[hybrid DFT (HSE06)] MgIn₂S₄ (magnesium indium sulfide) (P-1, triclinic): calculated electronic band gap = 2.7 eV